DFT results

formula; symmetry; system; functional; result
PbBi2O4; C2/m, #12; -; MACE-MPA-0 (machine-learned potential); lowest zone-center optical phonon frequency (negative if imaginary) -54.40 cm-1
strontium dialuminate; C2/c, #15; point defect Mo_Sr, 1 in 4; SOGGA; calculated energy separation between the highest filled and lowest empty states 1.576 eV
HfBeAs; P-6m2, #187; -; r²SCAN+rVV10; cell volume per atom 14.6 A^3/atom
Lu2Au; Pnma, #62; -; r²SCAN; "ε″ (interband, 3 eV) 8.6; ε″ (interband, 5 eV) 6.1"